Compound  Symmetry  Case  Functional  Remark  Result
non-crystalline Fe₅₁Ge₄₉  -  -  r²SCAN  a learned potential made the glass; some cells are partly ordered; this method failed its lab check  vibrational thermal conductivity at 300 K 0.66 W/(m K)
SrAl2S4  Cccm  -  r²SCAN  -  vibrational free energy (50 K) 46 meV/atom; vibrational free energy (100 K) 44 meV/atom; vibrational free energy (200 K) 30 meV/atom; vibrational free energy (298 K) 6 meV/atom; vibrational free energy (600 K) -105 meV/atom; vibrational free energy (1000 K) -311 meV/atom
CsMgPS4  P21/m  -  r2SCAN+rVV10  -  quadrupole coupling size (Mg) 5.91 MHz; highest NQR line (Mg) 1.71 MHz; field gradient Vzz (P) -0.65 ×10²¹ V/m²; field gradient's asymmetry (P) 0.00
CoTi₂Si₂  P4/mbm, No. 127  neutral Si vacancy (VSi), 30-atom supercell  HSE  -  density of states within about 0.4 eV of the Fermi level 0.343 states/eV per atom